DFT results

Li3Zn2SbO6 (C2/m, #12)
functional: r2SCAN
remark: without LO-TO splitting
highest phonon wavenumber at q = 0 (without LO–TO splitting): 635 cm^-1

Pd3Au4In (Immm, #71)
functional: r2SCAN
calculated band-gap energy: 0.00 eV